[DFT-r2SCAN] BaCo2SnN2 [Cmmm]: total magnetic moment per formula unit = 0.00 μ_B
[DFT-r2SCAN] ReMo2Si6 [I4/mmm]: net moment per formula unit = 0.00 μB
[r2SCAN+rVV10] Cu4HgSi2Te7 [C2]: net moment per formula unit = 0.00 μB
[BEEF-vdW] RhIr2Fe [I-4m2] (remark: other calculations of this phase find no net moment): magnetic moment = 3.20 μB per formula unit